Computed values

compound, symmetry, functional, result
GeNiTi, "P-6m2, No. 187", r2SCAN meta-GGA, formation energy from the elements -0.6 eV per atom
MnPt6Sb, "P4/mmm, No. 123", r2SCAN meta-GGA, shear modulus G 66.0 GPa; elastic modulus (E) 180 GPa; Poisson coefficient 0.36; density 17.7 g/cm³; bulk modulus 218 GPa; universal anisotropy 0.13
Pt2Y3Zn3, "P-62m, No. 189", r2SCAN meta-GGA, interband imaginary permittivity ε″ at 0.5 eV 104; interband imaginary permittivity ε″ at 0.75 eV 76; interband imaginary permittivity ε″ at 1 eV 40; interband imaginary permittivity ε″ at 1.25 eV 26; interband imaginary permittivity ε″ at 1.5 eV 20; interband imaginary permittivity ε″ at 2 eV 14
GeO5Sc2, "C2/c, No. 15", HSE06 hybrid DFT, ion-clamped dielectric constant 3.43; lowest optical phonon frequency at Γ 101 cm^-1; highest optical phonon frequency for q → 0 including the nonanalytic term 881 cm^-1
Ca3Mg2Pt3, P63/mcm, r2SCAN meta-GGA, minimum Ca–Pt interatomic distance 2.77 Å; shortest Mg–Mg distance 2.91 Å
CdMg3O6Zn2, "P3m1, No. 156", PET-MAD-S 1.6+D3(BJ) (machine-learned potential), "minimum optical phonon frequency ω_min at the Γ point (imaginary modes negative) 41.34 cm^-1; κl,avg (300 K) 16.99 W/m·K; lattice thermal conductivity perpendicular to the c axis at 300 K 23.61 W/m·K; lattice contribution to the c-axis thermal conductivity at 300 K 3.749 W/m·K; direction-averaged lattice contribution to the thermal conductivity at 300 K with every element isotopically pure 18.28 W/m·K"
AgIn2Sc3, "P4/mmm, No. 123", r2SCAN meta-GGA, average volume of scandium atoms by Bader partitioning 13.1 Å^3; average volume of silver atoms by Bader partitioning 27.1 Å^3; average volume of indium atoms by Bader partitioning 31.5 Å^3
C16H20N2O, "C2, No. 5", r2SCAN+rVV10, Vzz(O) -14.0 ×10²¹ V/m²; EFG asymmetry parameter η at the O site 0.46; magnitude of the O quadrupole coupling constant 8.70 MHz; highest zero-field quadrupole resonance frequency of the O nuclei 2.51 MHz